First-principles data

We ran r²SCAN on tetragonal BaCu2Sb2 (space group I4/mmm) and found that its colour CIELAB (L*) is 76, its colour CIELAB (a*) is -1, its colour CIELAB (b*) is 7 and its colour CIELAB (C*) is 7.
We ran r²SCAN on orthorhombic Cu4Au3In (space group Pmma) and found that its colour CIELAB (L*) is 87, its colour CIELAB (a*) is 3, its colour CIELAB (b*) is 12 and its colour CIELAB (C*) is 13.
We ran r²SCAN on PtCuAl (space group C2/m) and found that its colour CIELAB (L*) is 78, its colour CIELAB (a*) is 8, its colour CIELAB (b*) is 6 and its colour CIELAB (C*) is 10.
We ran r²SCAN on tetragonal Sr2CaGeO (space group P4/mmm) and found that its colour CIELAB (L*) is 66, its colour CIELAB (a*) is 0.00, its colour CIELAB (b*) is -1 and its colour CIELAB (C*) is 1.